Formula, Symmetry, Theory, Remark, Stiffness matrix element C11 [GPa], Stiffness matrix element C12 [GPa], Stiffness matrix element C13 [GPa], Stiffness matrix element C33 [GPa], Stiffness matrix element C44 [GPa]
Ca3OTe2, P-3m1, r²SCAN, doubtful: the cell is unstable against strain in DFT, 51.03, 66.73, 32.07, 89.57, 36.86